compound, space group, theory, remark, total spin moment [μB/formula unit]
cubic pyrochlore Ca2Os2O7, -, hybrid DFT (HSE06), -, 0.00
Co5Cu3, P-6m2, PW91, another spin order may be lower, 8.18
Cr4FeAl6, Immm, DFT (r2SCAN), not the ground state, 13.19
Zr7Ni3, P6_3mc, DFT (r2SCAN), -, 0.00
Mg3Pd3Au2, Pmmm, DFT (r2SCAN), -, 0.00
Ni9S10, P-1, DFT (r2SCAN), -, 0.52
K2TiTeS2, Cmcm, r2SCAN+rVV10, -, 0.00
Ca2NiRhO6, P2_1/c, r2SCAN+U, -, 0.00